| compound | symmetry | method | result |
|---|---|---|---|
| trigonal ScCaNaCl6 | P-31c, trigonal | r2SCAN+rVV10 | conduction-band effective mass parallel to the ab plane 7.5 m0 |
| monoclinic Cr2GaNa3S6 | C2/m, monoclinic | r²SCAN | electron effective mass at 5° from the a axis 3.3 m0; effective mass of electrons along the crystallographic b axis 3.9 m0; me* (5° from c*) 5.8 m0 |
| K5HBr4 | I4/mmm | r2SCAN+rVV10 | conduction-band effective mass parallel to the ab plane 0.42 m0; me*[001] 0.54 m0 |
| CuSn2TeS3 | R-3m | r2SCAN+rVV10 | conduction-band effective mass parallel to the ab plane 0.96 m0; me*[001] 0.97 m0 |
| monoclinic PuBeRbSe3 | P21/m, monoclinic | r2SCAN+rVV10 | effective mass of electrons along the crystallographic b axis 7.8 m0 |
| VF3 | P21/c | r2SCAN+U | me* (18° from a*) 11 m0; effective electron mass at 18° to the c direction 15 m0; effective mass of electrons along the crystallographic b axis 17 m0 |
| AlVO3 | P21/m | r2SCAN+U | me*[100] 2.5 m0; conduction-band effective mass normal to the (001) plane 21 m0; effective mass of electrons along the crystallographic b axis 33 m0 |
| Ba2Ag8Se7 | Pmn21 | r²SCAN | effective mass of electrons along the crystallographic b axis 0.25 m0; me*[100] 0.37 m0; me*[001] 0.43 m0 |
| kaliochalcite (Cu2KH3S2O10) | - | r²SCAN | effective mass of electrons along the crystallographic b axis 16 m0 |
| RbH2PO3S | Cm | r²SCAN | effective mass of electrons at an angle of 14° to [10−1] 0.40 m0; electron effective mass perpendicular to that direction 0.48 m0 |
| rhombohedral RhBiF6 | R-3, rhombohedral | r²SCAN | conduction-band effective mass parallel to the ab plane 1.1 m0; me*[001] 1.2 m0 |
| CsNaPdBi2 | Cmcm | r2SCAN+rVV10 | me*[100] 0.11 m0; me*[001] 0.75 m0; effective mass of electrons along the crystallographic b axis 3.8 m0 |
| BaScReO6 | P312 | r²SCAN | conduction-band effective mass parallel to the ab plane 2.5 m0; me*[001] 1.6 m0 |
| NaLaMgWO6 | C2/m | r²SCAN | effective mass of electrons along the crystallographic b axis 1.1 m0; me*[100] 1.2 m0 |
| Rb3LaDy2Te6 | C2/m | r2SCAN+rVV10 | effective mass of electrons along the crystallographic b axis 0.47 m0; electron effective mass at 2° from the a axis 0.48 m0; me* (2° from c*) 0.71 m0 |
| C10H8ClN3O2Zn | P-1 | r2SCAN+rVV10 | effective electron mass at 9° to the c direction 3.5 m0; electron effective mass me* (10° off the b-axis) 5.0 m0; me* (6° from a*) 32 m0 |